First-principles data

At the DFT-r2SCAN level, Cu<sub>2</sub>Sc<sub>2</sub>STe<sub>3</sub> in C2, no. 5 shows an average nearest-neighbor distance at the 4-coordinate Sc site of 2.801 Å.